Simulation summary

Q: What does DFT (r2SCAN) give for ZrTiN [Pmn21]?
A: The unit cell volume is 85.24 Å³ and the number of atoms in the cell is 6.

Q: What does WC give for TaAl [P-6m2]?
A: The unit cell volume is 33.82 Å³, the number of formula units Z is 1 and the volume per atom is 16.91 Å³.

Task: estimate the hybrid DFT (HSE06) result for ilmenite cadmium metastannate.
Answer: unit cell volume (hexagonal axes) 389.6 Å³ and number of formula units Z 6

Task: estimate the DFT (r2SCAN) result for Hf$_{2}$MoGe$_{2}$ [P4/mbm, No. 127].
Answer: unit cell volume 173.0 Å³, number of formula units Z 2 and volume per atom 17.30 Å³

Task: estimate the DFT (r2SCAN) result for NdRhGe [Pnma, No. 62].
Answer: unit cell volume (Z = 4) 238.4 Å³ and volume per atom 19.87 Å³

Task: estimate the DFT (r2SCAN) result for Ba$_{3}$SrAu [Cm, No. 8].
Answer: unit cell volume 1021 Å³ and number of formula units Z 4

Q: What does PET-MAD-S 1.6 (machine-learned potential) give for Li$_{4}$AgCl$_{3}$Br$_{2}$ [Immm, No. 71]?
A: The unit cell volume is 389.1 Å³, the number of atoms in the cell is 20 and the volume per atom is 19.45 Å³.

Q: What does SCAN give for PbCl2-type ThS2 [Pnma]?
A: The unit cell volume is 269.6 Å³ and the number of formula units Z is 4.

Task: estimate the r2SCAN+U result for α-manganese sulfate.
Answer: unit cell volume (24 atoms) 279.4 Å³

Task: estimate the HSE03 result for Au$_{3}$Zn$_{2}$Al [Cmmm, No. 65].
Answer: unit cell volume (12 atoms) 191.9 Å³

Q: What does r2SCAN+U give for dibarium ferrite [Imma, No. 74]?
A: The unit cell volume is 529.9 Å³ and the number of atoms in the cell is 36.

Q: What does r2SCAN+U give for rhombohedral perovskite barium cerate?
A: The unit cell volume (hexagonal axes) is 515.1 Å³, the number of atoms in the cell is 30 and the volume per atom is 17.17 Å³.

Task: estimate the DFT (r2SCAN) result for Ca$_{3}$PI$_{3}$ [I4$_{1}$32, No. 214].
Answer: unit cell volume (Z = 8) 1898 Å³ and volume per atom 33.89 Å³

Q: What does SevenNet-0+D3(BJ) (machine-learned potential) give for ordered W0.5Mo0.5AsBr [P3m1, no. 156] (remark: doubtful: it relaxed to a cell whose proportions differ from the given one's by over 8%)?
A: The unit cell volume is 124.9 Å³, the number of atoms in the cell is 6 and the volume per atom is 20.81 Å³.

Q: What does optB86b-vdW give for In$_{3}$Mo$_{2}$S$_{7}$ [P-6, No. 174]?
A: The unit cell volume (24 atoms) is 543.8 Å³.

Q: What does HISS+SOC give for Ca2AuMg [P4/mmm]?
A: The unit cell volume is 107.7 Å³ and the number of atoms in the cell is 4.

Task: estimate the DFT (r2SCAN) result for SiTe2 [I-4].
Answer: unit cell volume 1472 Å³, number of formula units Z 10 and volume per atom 49.06 Å³

Q: What does DFT-LDA give for TaSeS [P6$_{3}$mc, No. 186]?
A: The unit cell volume (6 atoms) is 114.7 Å³.

Q: What does vdW-DF3-opt1 give for LaScS$_{2}$ [R3m, No. 160]?
A: The unit cell volume (hexagonal axes, 12 atoms) is 251.9 Å³.

Q: What does r2SCAN+rVV10 give for Mg$_{2}$SnSe$_{4}$ [Fd-3m, No. 227]?
A: The unit cell volume is 1371 Å³, the number of formula units Z is 8 and the volume per atom is 24.49 Å³.

Task: estimate the hybrid DFT (HSE06) result for Hf3N4 [C2/m].
Answer: unit cell volume 184.0 Å³, number of atoms in the cell 14 and volume per atom 13.14 Å³

Q: What does DFT (r2SCAN) give for MgRhH [P4/mmm, No. 123]?
A: The unit cell volume is 33.06 Å³ and the number of formula units Z is 1.

Task: estimate the DFT-LDA result for SbAlP$_{2}$ [P-4m2, No. 115].
Answer: unit cell volume (Z = 1) 95.89 Å³ and volume per atom 23.97 Å³

Task: estimate the MS-PBEl result for CdHgTe$_{2}$ [Pmn2$_{1}$, No. 31].
Answer: unit cell volume 298.9 Å³ and number of formula units Z 2

Q: What does DFT (PBEsol) give for MgZnTe$_{2}$ [P3m1, No. 156]?
A: The unit cell volume is 122.4 Å³ and the number of formula units Z is 1.

Task: estimate the DFT (r2SCAN) result for LaSiP$_{3}$ [P2$_{1}$, No. 4].
Answer: unit cell volume (20 atoms) 443.4 Å³

Task: estimate the DFT (r2SCAN) result for alpha-PbO2-type tin dioxide [Pbcn, No. 60].
Answer: unit cell volume (Z = 4) 143.1 Å³

Task: estimate the MS0 result for In2GeS [R-3m].
Answer: unit cell volume (hexagonal axes, Z = 3) 269.5 Å³

Task: estimate the r2SCANh result for Mg16TcAs7N24 [Pm].
Answer: unit cell volume (Z = 1) 574.6 Å³

Task: estimate the TM result for Ac$_{2}$SH$_{4}$ [R-3m, No. 166].
Answer: unit cell volume (hexagonal axes) 340.8 Å³ and number of atoms in the cell 21

Q: What does DFT (r2SCAN) give for Ti$_{3}$Al$_{2}$O [P4$_{1}$32, No. 213]?
A: The unit cell volume is 326.4 Å³ and the number of atoms in the cell is 24.

Task: estimate the rev-vdW-DF2 result for WReS$_{4}$ [P-6m2, No. 187].
Answer: unit cell volume (Z = 1) 107.0 Å³